DFT (r2SCAN) run on LaGeS3 (space group P21/c) finished: hydrostatic pressure coefficient of the energy gap = -15.3 meV/GPa, computed volume deformation potential of the band gap aV = 0.72 eV, computed derivative of the smallest direct gap with respect to ln V = -0.10 eV, inverse volume compressibility = 46.9 GPa
DFT (r2SCAN) run on alpha-BaCaAlF₇ finished: hydrostatic pressure coefficient of the energy gap = 87.2 meV/GPa, computed volume deformation potential of the band gap aV = -5.98 eV, computed derivative of the smallest direct gap with respect to ln V = -5.98 eV, inverse volume compressibility = 68.5 GPa
r²SCAN+U+rVV10 run on MnS₂O₆F₂ (space group No. 147) finished: hydrostatic pressure coefficient of the energy gap = -44.0 meV/GPa, computed volume deformation potential of the band gap aV = 0.89 eV, computed derivative of the smallest direct gap with respect to ln V = 0.82 eV, logarithmic volume derivative of the magnetic moment = 0.00, inverse volume compressibility = 20.2 GPa
r²SCAN+rVV10 run on full-Heusler Ba₂AuSb finished: hydrostatic pressure coefficient of the energy gap = -18.3 meV/GPa, computed volume deformation potential of the band gap aV = 0.67 eV, computed derivative of the smallest direct gap with respect to ln V = 0.65 eV, inverse volume compressibility = 36.9 GPa
r²SCAN+rVV10 run on Li₂Ba₂ThSe₅ (space group No. 12) finished: hydrostatic pressure coefficient of the energy gap = -69.0 meV/GPa, computed volume deformation potential of the band gap aV = 2.52 eV, computed derivative of the smallest direct gap with respect to ln V = 2.88 eV, inverse volume compressibility = 36.6 GPa
DFT (r2SCAN) run on AuSbF₆ (space group No. 225) finished: hydrostatic pressure coefficient of the energy gap = -143 meV/GPa, computed volume deformation potential of the band gap aV = 4.58 eV, computed derivative of the smallest direct gap with respect to ln V = 4.57 eV, inverse volume compressibility = 32.1 GPa
DFT (r2SCAN) run on γ-CaSO₄ (space group No. 181) finished: hydrostatic pressure coefficient of the energy gap = 62.2 meV/GPa, computed volume deformation potential of the band gap aV = -4.07 eV, computed derivative of the smallest direct gap with respect to ln V = -4.07 eV, inverse volume compressibility = 65.5 GPa; vs experiment: CaSO4 (anhydrite, Cmcm): bulk modulus = 54.9 GPa (single crystal, 298 K, adiabatic)
r²SCAN+rVV10 run on C₁₂H₃₂N₂O₉ (space group No. 5) finished: hydrostatic pressure coefficient of the energy gap = 38.6 meV/GPa, computed volume deformation potential of the band gap aV = -0.54 eV, inverse volume compressibility = 14.1 GPa
DFT (r2SCAN) run on TlSrVO₄ (space group No. 19) finished: hydrostatic pressure coefficient of the energy gap = -41.4 meV/GPa, computed volume deformation potential of the band gap aV = 2.67 eV, computed derivative of the smallest direct gap with respect to ln V = 2.60 eV, inverse volume compressibility = 64.5 GPa
DFT (r2SCAN) run on PbTiO3 (space group R-3c) finished: hydrostatic pressure coefficient of the energy gap = -9.0 meV/GPa, computed volume deformation potential of the band gap aV = 1.73 eV, computed derivative of the smallest direct gap with respect to ln V = 1.81 eV, inverse volume compressibility = 192 GPa; vs experiment: PbTiO3 (tetragonal perovskite, P4mm): bulk modulus = 88 GPa (single crystal, Brillouin light scattering)
r²SCAN+rVV10 run on Mg₅Te₄Se (space group No. 156) finished: hydrostatic pressure coefficient of the energy gap = 37.4 meV/GPa, computed volume deformation potential of the band gap aV = -1.50 eV, computed derivative of the smallest direct gap with respect to ln V = -1.50 eV, inverse volume compressibility = 40.1 GPa
DFT (r2SCAN) run on Ga₄SnS₇ (space group No. 31) finished: hydrostatic pressure coefficient of the energy gap = -37.2 meV/GPa, computed volume deformation potential of the band gap aV = 0.99 eV, computed derivative of the smallest direct gap with respect to ln V = 0.88 eV, inverse volume compressibility = 26.5 GPa
DFT (r2SCAN) run on LaRhO3 (space group Cmcm) finished: hydrostatic pressure coefficient of the energy gap = 4.2 meV/GPa, computed volume deformation potential of the band gap aV = -0.81 eV, computed derivative of the smallest direct gap with respect to ln V = -0.84 eV, inverse volume compressibility = 191 GPa
r²SCAN+U run on Fe₂OF₃ (space group No. 74) finished: hydrostatic pressure coefficient of the energy gap = -2.8 meV/GPa, computed volume deformation potential of the band gap aV = 0.37 eV, computed derivative of the smallest direct gap with respect to ln V = 1.66 eV, logarithmic volume derivative of the magnetic moment = 0.13, inverse volume compressibility = 131 GPa
DFT (r2SCAN) run on RhSi₃P₃ (space group No. 4) finished: hydrostatic pressure coefficient of the energy gap = 9.0 meV/GPa, computed volume deformation potential of the band gap aV = -1.19 eV, computed derivative of the smallest direct gap with respect to ln V = -1.62 eV, inverse volume compressibility = 132 GPa
r²SCAN+rVV10 run on MgSb₄Te₇ (space group No. 164) finished: hydrostatic pressure coefficient of the energy gap = -115 meV/GPa, computed volume deformation potential of the band gap aV = 3.49 eV, computed derivative of the smallest direct gap with respect to ln V = 3.49 eV, inverse volume compressibility = 30.3 GPa